{"formula": "beta-GaS", "case": "at 300 K", "xc": "r2SCAN+rVV10", "median mean free path of heat-carrying phonons [nm]": 150, "median group velocity of heat-carrying phonons [km/s]": 2.6, "median relaxation time of heat-carrying phonons [ps]": 44}
{"formula": "MgTi₂O₅", "sg": "C2/c, monoclinic", "case": "at 300 K", "xc": "r²SCAN", "median mean free path of heat-carrying phonons [nm]": 30, "median group velocity of heat-carrying phonons [km/s]": 4.2, "median relaxation time of heat-carrying phonons [ps]": 5.6}
{"formula": "SbBO₄", "sg": "I4₁/amd, tetragonal", "case": "at 600 K", "xc": "r²SCAN", "median mean free path of heat-carrying phonons [nm]": 26, "median group velocity of heat-carrying phonons [km/s]": 4.3, "median relaxation time of heat-carrying phonons [ps]": 6.3}
{"formula": "α-BeCl2", "sg": "Ibam", "case": "at 600 K", "xc": "r2SCAN+rVV10", "median mean free path of heat-carrying phonons [nm]": 3.2, "median group velocity of heat-carrying phonons [km/s]": 4.0, "median relaxation time of heat-carrying phonons [ps]": 0.91}
{"formula": "K₂LiBO₃", "sg": "C2, monoclinic", "case": "at 300 K", "xc": "r²SCAN", "median mean free path of heat-carrying phonons [nm]": 4.1, "median group velocity of heat-carrying phonons [km/s]": 2.4, "median relaxation time of heat-carrying phonons [ps]": 1.5}
{"formula": "Sr2ErRuO6", "sg": "P21/c", "case": "at 300 K", "xc": "r²SCAN", "median mean free path of heat-carrying phonons [nm]": 23, "median group velocity of heat-carrying phonons [km/s]": 2.8, "median relaxation time of heat-carrying phonons [ps]": 7.3}
{"formula": "BaZnSi₃O₈", "sg": "P1̄, triclinic", "case": "at 300 K", "xc": "r²SCAN", "median mean free path of heat-carrying phonons [nm]": 16, "median group velocity of heat-carrying phonons [km/s]": 2.4, "median relaxation time of heat-carrying phonons [ps]": 5.8}
{"formula": "α-MoSi2", "sg": "I4/mmm", "case": "at 300 K", "xc": "r²SCAN", "median mean free path of heat-carrying phonons [nm]": 44, "median group velocity of heat-carrying phonons [km/s]": 4.1, "median relaxation time of heat-carrying phonons [ps]": 11}
{"formula": "L12 TiPd3", "sg": "Pm-3m", "case": "at 600 K", "xc": "r²SCAN", "median mean free path of heat-carrying phonons [nm]": 4.5, "median group velocity of heat-carrying phonons [km/s]": 2.3, "median relaxation time of heat-carrying phonons [ps]": 2.0}
{"formula": "tavorite V(PO₄)F", "case": "at 300 K", "xc": "r2SCAN+U", "median mean free path of heat-carrying phonons [nm]": 27, "median group velocity of heat-carrying phonons [km/s]": 3.6, "median relaxation time of heat-carrying phonons [ps]": 6.8}
{"formula": "YAlS₃", "sg": "Pnma, orthorhombic", "case": "at 300 K", "xc": "r²SCAN", "median mean free path of heat-carrying phonons [nm]": 15, "median group velocity of heat-carrying phonons [km/s]": 2.9, "median relaxation time of heat-carrying phonons [ps]": 4.8}
{"formula": "Ca₃SbP", "sg": "Pnma, orthorhombic", "case": "at 600 K", "xc": "r2SCAN+rVV10", "median mean free path of heat-carrying phonons [nm]": 1.6, "median group velocity of heat-carrying phonons [km/s]": 2.0, "median relaxation time of heat-carrying phonons [ps]": 0.92}
{"formula": "K2Cu3P4O12F4", "sg": "P21/c", "case": "at 300 K", "xc": "r²SCAN", "median mean free path of heat-carrying phonons [nm]": 9.8, "median group velocity of heat-carrying phonons [km/s]": 2.2, "median relaxation time of heat-carrying phonons [ps]": 3.8}
{"formula": "Pm₂O₃", "sg": "P3̄m1, trigonal", "case": "at 300 K", "xc": "r²SCAN", "median mean free path of heat-carrying phonons [nm]": 16, "median group velocity of heat-carrying phonons [km/s]": 3.1, "median relaxation time of heat-carrying phonons [ps]": 5.4}
{"formula": "behierite (TaBO₄)", "case": "at 600 K", "xc": "r²SCAN", "median mean free path of heat-carrying phonons [nm]": 65, "median group velocity of heat-carrying phonons [km/s]": 4.1, "median relaxation time of heat-carrying phonons [ps]": 16}
{"formula": "Ba₂OBr₂", "sg": "Ibam, orthorhombic", "case": "at 300 K", "xc": "r2SCAN+rVV10", "median mean free path of heat-carrying phonons [nm]": 8.4, "median group velocity of heat-carrying phonons [km/s]": 1.5, "median relaxation time of heat-carrying phonons [ps]": 5.1}
{"formula": "CoVO₄", "sg": "Cmcm, orthorhombic", "case": "at 600 K", "xc": "r2SCAN+U", "median mean free path of heat-carrying phonons [nm]": 36, "median group velocity of heat-carrying phonons [km/s]": 3.8, "median relaxation time of heat-carrying phonons [ps]": 8.4}
{"formula": "YGaTeO6", "sg": "P-31c", "case": "at 300 K", "xc": "r²SCAN", "median mean free path of heat-carrying phonons [nm]": 54, "median group velocity of heat-carrying phonons [km/s]": 3.4, "median relaxation time of heat-carrying phonons [ps]": 13}
{"formula": "NiCrF₆", "sg": "R3̄, rhombohedral", "case": "at 600 K", "xc": "r2SCAN+U", "median mean free path of heat-carrying phonons [nm]": 10, "median group velocity of heat-carrying phonons [km/s]": 3.2, "median relaxation time of heat-carrying phonons [ps]": 3.1}
{"formula": "InGa₇Sb₈", "sg": "F4̄3m, cubic", "case": "at 600 K", "xc": "r2SCAN+rVV10", "median mean free path of heat-carrying phonons [nm]": 130, "median group velocity of heat-carrying phonons [km/s]": 2.2, "median relaxation time of heat-carrying phonons [ps]": 73}
{"formula": "NaMgSb", "sg": "P4/nmm, tetragonal", "case": "at 300 K", "xc": "r2SCAN+rVV10", "median mean free path of heat-carrying phonons [nm]": 21, "median group velocity of heat-carrying phonons [km/s]": 2.2, "median relaxation time of heat-carrying phonons [ps]": 9.4}
{"formula": "V4Fe2Si5", "sg": "Ibam", "case": "at 600 K", "xc": "r²SCAN", "median mean free path of heat-carrying phonons [nm]": 20, "median group velocity of heat-carrying phonons [km/s]": 4.2, "median relaxation time of heat-carrying phonons [ps]": 4.7}
{"formula": "Rb₂MnTe₂", "sg": "Ibam, orthorhombic", "case": "at 300 K", "xc": "r2SCAN+rVV10", "median mean free path of heat-carrying phonons [nm]": 15, "median group velocity of heat-carrying phonons [km/s]": 1.3, "median relaxation time of heat-carrying phonons [ps]": 8.6}
{"formula": "MgNiO₂", "sg": "I4₁/amd, tetragonal", "case": "at 300 K", "xc": "r2SCAN+U", "median mean free path of heat-carrying phonons [nm]": 410, "median group velocity of heat-carrying phonons [km/s]": 4.7, "median relaxation time of heat-carrying phonons [ps]": 89}
{"formula": "TiTaV₂O₆", "sg": "P1, triclinic", "case": "at 300 K", "xc": "r2SCAN+U", "median mean free path of heat-carrying phonons [nm]": 85, "median group velocity of heat-carrying phonons [km/s]": 3.3, "median relaxation time of heat-carrying phonons [ps]": 21}
{"formula": "KY2CuS4", "sg": "Cmcm", "case": "at 600 K", "xc": "r²SCAN", "median mean free path of heat-carrying phonons [nm]": 16, "median group velocity of heat-carrying phonons [km/s]": 2.5, "median relaxation time of heat-carrying phonons [ps]": 5.5}
{"formula": "ZnMoN₂", "sg": "P6₃mc, hexagonal", "case": "at 300 K", "xc": "r²SCAN", "median mean free path of heat-carrying phonons [nm]": 25, "median group velocity of heat-carrying phonons [km/s]": 4.0, "median relaxation time of heat-carrying phonons [ps]": 5.4}
{"formula": "Fe2Se3S", "sg": "Pm", "case": "at 300 K", "xc": "r²SCAN", "median mean free path of heat-carrying phonons [nm]": 53, "median group velocity of heat-carrying phonons [km/s]": 3.4, "median relaxation time of heat-carrying phonons [ps]": 15}
{"formula": "GaAlAsP", "sg": "R3m, rhombohedral", "case": "at 300 K", "xc": "r²SCAN", "median mean free path of heat-carrying phonons [nm]": 280, "median group velocity of heat-carrying phonons [km/s]": 3.2, "median relaxation time of heat-carrying phonons [ps]": 85}
{"formula": "CaCu(SeO₃)₂", "sg": "C2/c, monoclinic", "case": "at 600 K", "xc": "r²SCAN", "median mean free path of heat-carrying phonons [nm]": 5.6, "median group velocity of heat-carrying phonons [km/s]": 2.3, "median relaxation time of heat-carrying phonons [ps]": 2.5}
{"formula": "chalcopyrite-type LiPN₂", "case": "at 300 K", "xc": "r²SCAN", "median mean free path of heat-carrying phonons [nm]": 66, "median group velocity of heat-carrying phonons [km/s]": 5.9, "median relaxation time of heat-carrying phonons [ps]": 11}
{"formula": "Gd₃AlVS₇", "sg": "P6₃, hexagonal", "case": "at 300 K", "xc": "r²SCAN", "median mean free path of heat-carrying phonons [nm]": 41, "median group velocity of heat-carrying phonons [km/s]": 2.3, "median relaxation time of heat-carrying phonons [ps]": 15}